## KAu(IO3)4 (space group C2), at 300 K
DFT-r2SCAN results
heat-carrier mean free path (median): 9.5 nm
median phonon group velocity (heat-carrying modes): 1.6 km/s
median τ of heat-carrying phonons: 5.4 ps

## BaAgScF6 (space group P-31c), holes
HSE06 + SOC results
remark: The holes are so heavy that they may hop rather than move in bands, which the calculation assumes
Seebeck coefficient (1e+18 cm⁻³ doping, 600 K): 868 μV K⁻¹
Seebeck coefficient (1e+19 cm⁻³ doping, 600 K): 670 μV K⁻¹
Seebeck coefficient (1e+20 cm⁻³ doping, 600 K): 471 μV K⁻¹
Seebeck coefficient (1e+21 cm⁻³ doping, 600 K): 271 μV K⁻¹